r2SCAN+rVV10 gives Bi₄SnTe₇ [P3̄m1] a magnetic moment of 0.00 μB/formula unit.
r2SCAN meta-GGA predicts that Os₃ScTiZr [Amm2] has a magnetic moment of 0.00 μB/formula unit.
DFT-LDA predicts that As₂Co₂IrNi [P6̄2m] (remark: another spin order may be lower) has a magnetic moment of 0.88 μB/formula unit.
r2SCAN meta-GGA gives CuO₇S₂ [P1̄] (remark: other calculations of this phase find no net moment) a magnetic moment of 1.0 μB/formula unit.
r2SCAN meta-GGA gives CGeMnZr [P6̄m2] (remark: another spin order may be lower) a magnetic moment of 2.87 μB/formula unit.
r2SCAN+rVV10 gives Ag₂CdPo₄Sn [I4̄2m] a magnetic moment of 0.00 μB/formula unit.
rev-vdW-DF2 predicts that Si₂Te₃ (disilicon tritelluride) [P1] has a magnetic moment of 0.00 μB/formula unit.
r2SCAN+rVV10 gives NdBi (neodymium bismuthide) [Fm3̄m] (remark: 4f moments left out) a magnetic moment of 0.00 μB/formula unit.
DFT (PBEsol) gives Co₅Ni₄Rh₂Ru [Cm] (remark: doubtful: it relaxed to a cell whose proportions differ from the given one's by over 8%; another spin order may be lower) a magnetic moment of 12.30 μB/formula unit.
r2SCAN meta-GGA predicts that AlCu₂Mn Heusler alloy has a magnetic moment of 3.78 μB/formula unit.
r2SCAN meta-GGA gives BaO₄Tl₂ [Pnma] a magnetic moment of 0.00 μB/formula unit.
r2SCAN+rVV10 predicts that AsCuLi₂ [P6₃/mmc] has a magnetic moment of 0.00 μB/formula unit.
rVV10 gives Co2MnSn [Fm-3m] a magnetic moment of 5.02 μB/formula unit.
r2SCAN+rVV10 gives Sn₅Te₄ [P3̄m1] a magnetic moment of 0.00 μB/formula unit.
r2SCAN+U predicts that AlCu₂FeO₇Sr₂ [Ima2] has a magnetic moment of 0.00 μB/formula unit.
r2SCAN meta-GGA gives AsNbO₅ [P4/nmm] a magnetic moment of 0.00 μB/formula unit.
r2SCAN+U+rVV10 predicts that MnSnO₃ (manganese metastannate) [R3c] has a magnetic moment of 0.00 μB/formula unit.
HSE06+D3 predicts that TlOH (thallous hydroxide) [Cmc2₁] has a magnetic moment of 0.00 μB/formula unit.
r2SCAN+U gives Mn3VO6 [Ia-3] a magnetic moment of 14.0 μB/formula unit.
r2SCAN+SOC gives BCaCo₃Cu [P6/mmm] (remark: another spin order may be lower) a magnetic moment of 2.79 μB/formula unit.
r2SCAN+rVV10 predicts that IrVTe4 [Pmn21] has a magnetic moment of 0.00 μB/formula unit.
r2SCAN+rVV10 gives BiNi₃Sn [Pnma] a magnetic moment of 0.00 μB/formula unit.
HSE06 hybrid DFT gives FeIr₄La₂Sn₃ [P4̄m2] (remark: another spin order may be lower) a magnetic moment of 3.13 μB/formula unit.
r2SCAN+rVV10 predicts that (NH₃OH)₂C₄O₄N₁₀·H₂O [P1̄] has a magnetic moment of 0.00 μB/formula unit.
r2SCAN meta-GGA gives MnRhZr₂ [P4/mmm] a magnetic moment of 1.89 μB/formula unit.
r2SCAN+rVV10 predicts that AsCaK [P4/nmm] has a magnetic moment of 0.00 μB/formula unit.
PBE+D3 gives Fe₂As (diiron arsenide) [P4/nmm] (remark: in its own antiferromagnetic order) a magnetic moment of 0.00 μB/formula unit.
HSE06 hybrid DFT predicts that Cu₈O₂₄PdSr₁₅ [C2] (remark: the magnetic order is undecided) has a magnetic moment of 2.00 μB/formula unit.
DFT (PBEsol) predicts that InCdTiCl6 [P312] (remark: another spin order may be lower) has a magnetic moment of 1.00 μB/formula unit.
PBEsol+U predicts that MnSe₄SnTl₂ [I4̄2m] has a magnetic moment of 0.00 μB/formula unit.
optB86b-vdW+SOC predicts that Fe₂B (diiron boride) [C2/m] (remark: another spin order may be lower) has a magnetic moment of 3.80 μB/formula unit.
r2SCAN meta-GGA gives 2H-VS2 [P63/mmc] (remark: other calculations of this phase find no net moment) a magnetic moment of 0.99 μB/formula unit.